r²SCAN+rVV10 run on PbTe2 (I4/mcm) finished: magnetic moment = 0.00 μB per formula unit
r²SCAN+rVV10 run on Ca1 N2 Sn1 (R-3m, No. 166) finished: magnetic moment = 0.00 μB per formula unit
HSE06 run on Al4 As5 Ga1 (P21, No. 4) finished: magnetic moment per formula unit = 0.00 μB
WC run on Fe1 Mn1 (Cmme, No. 67) (remark: another spin order may be lower) finished: total magnetization per formula unit = 2.78 Bohr magnetons
r²SCAN+U+rVV10 run on Cl4 O1 V2 (P21/m, No. 11) finished: total magnetic moment = 0.00 μB/formula unit
r²SCAN+rVV10 run on In3 Mg1 Te4 (I-42m, No. 121) finished: net magnetic moment = 0.00 μB per formula unit
PBEsol+SOC run on Al1 O3 Ti1 (Pnma, No. 62) (remark: other calculations of this phase find no net moment) finished: magnetic moment per formula unit = 1.00 μB
r2SCAN run on O2 Sc2 Sr1 (P4/nmm, No. 129) (remark: the magnetic order is undecided) finished: total spin moment = 0.29 μB per formula unit
r2SCAN run on Li1 Na1 O6 Te1 Th1 (P21, No. 4) finished: magnetic moment per formula unit = 0.00 μB
r²SCAN+rVV10 run on Fe4 Pd5 (I4/mmm, No. 139) finished: total spin moment = 14.47 μB per formula unit
PBEsol run on Mo1 O6 Sn2 (P42/mnm, No. 136) (remark: other calculations of this phase find no net moment) finished: magnetic moment = 0.84 μB/formula unit
r²SCANh run on defect spinel Zn2Ti3O8 finished: total magnetic moment per formula unit = 0.00 μB
r2SCAN run on lanthanum metaphosphate (LaP3O9) (P21/c, No. 14) finished: total magnetization per formula unit = 0.00 Bohr magnetons
OFR2 run on Mo1 Ni3 (P4/mmm, No. 123) (remark: doubtful; another spin order may be lower) finished: net magnetic moment = 0.81 μB per formula unit
LDA run on VTaO4 (Cmmm) (remark: other calculations of this phase find no net moment) finished: net magnetic moment = 1.85 μB per formula unit
r²SCAN+U+rVV10 run on ferrous oxide (FeO) (C2/c, No. 15) finished: magnetic moment = 0.00 μB/formula unit
r2SCAN run on Al4 Os5 (I4/mmm, No. 139) finished: net moment per formula unit = 0.00 μB
LDA+U run on Cl3 Cs2 Cu1 I3 Mn1 (Fmm2, No. 42) (remark: another spin order may be lower) finished: net moment per formula unit = 4.0 μB
r2SCAN run on Fe1 Ni1 P2 Y1 (I-4m2, No. 119) finished: total magnetic moment = 1.83 μB per formula unit
r2SCAN run on Cu2 Mn1 Pd1 (Pmmn, No. 59) finished: net moment = 4.41 μB/formula unit
HSE06 run on Cr1 N2 O2 Sc2 (P-6m2, No. 187) (remark: another spin order may be lower) finished: magnetic moment = 1.75 μB per formula unit
r2SCAN run on Bi3 Cu1 Ti2 (P-4m2, No. 115) finished: total magnetic moment = 0.85 μB per formula unit
r2SCAN run on Ca1 O4 Y2 (Fd-3m, No. 227) finished: magnetic moment per formula unit = 0.00 μB
r2SCAN run on Cu1 Rb1 Se1 (P63/mmc, No. 194) finished: total magnetization per formula unit = 0.00 Bohr magnetons